Computed values

Cu3Au-type Ni3Pt, +3.6% shear strain between [110] and [001] | PBEsol+DMFT | Sommerfeld parameter γ: 41.08 mJ/(mol K²)
GaNiMg2O6 (R3), -1% biaxial strain in the (0001) plane | PBEsol+DMFT | Sommerfeld parameter γ: 10.77 mJ/(mol K²)
ordered Ta0.25Nb0.75W (I4mm) | PBEsol+DMFT | Sommerfeld parameter γ: 2.838 mJ/(mol K²)
Ta5Ti2 (R-3m), -1% uniaxial strain along [11-20] | PBEsol+DMFT | Sommerfeld parameter γ: 32.144 mJ/(mol K²)